Calculated properties

Co3In2O8 in C2/m, j: 1.1, double counting: fixed, bands: r2scan, kelvin: 600 | r2SCAN+DMFT at 600 K with J = 1.1 eV and a fixed double counting | percentage of magnetic-ion-derived states at the poorer edge of the DMFT gap Eg, reported as 0 if Eg is zero or set by a wide band: 0.00 %
N2 Ti1 V1 in R-3m, double counting: fixed, bands: r2scan, kelvin: 600 | r2SCAN+DMFT at 600 K with a fixed double counting | percentage of magnetic-ion-derived states at the poorer edge of the DMFT gap Eg, reported as 0 if Eg is zero or set by a wide band: 0.00 %
O4 Ru1 Sr1 in I41/a | r2SCAN+DMFT at 600 K | percentage of magnetic-ion-derived states at the poorer edge of the DMFT gap Eg, reported as 0 if Eg is zero or set by a wide band: 46 %
As8 Co1 Ru3 in P2/m, double counting: fixed, bands: pbesol, kelvin: 600 | PBEsol+DMFT at 600 K with a fixed double counting | percentage of magnetic-ion-derived states at the poorer edge of the DMFT gap Eg, reported as 0 if Eg is zero or set by a wide band: 0.00 %
Ga3 Os1 Y2 in P63/mmc, double counting: fixed, bands: pbesol, kelvin: 600 | PBEsol+DMFT at 600 K with a fixed double counting | percentage of magnetic-ion-derived states at the poorer edge of the DMFT gap Eg, reported as 0 if Eg is zero or set by a wide band: 0.00 %
Cu5 Mn1 in C2/m | PBEsol+DMFT at 600 K with a fixed double counting | percentage of magnetic-ion-derived states at the poorer edge of the DMFT gap Eg, reported as 0 if Eg is zero or set by a wide band: 0.00 %
Fe3 Mn2 in C2/c | PBEsol+DMFT at 600 K with a fixed double counting | percentage of magnetic-ion-derived states at the poorer edge of the DMFT gap Eg, reported as 0 if Eg is zero or set by a wide band: 0.00 % | DMFT lasting moment m averaged over the Mn sites: 3.21 μ_B
Fe8Sn in R-3, double counting: fixed, bands: pbesol, kelvin: 600 | PBEsol+DMFT at 600 K with a fixed double counting | percentage of magnetic-ion-derived states at the poorer edge of the DMFT gap Eg, reported as 0 if Eg is zero or set by a wide band: 0.00 % | DMFT lasting moment m averaged over the Fe sites: 1.94 μ_B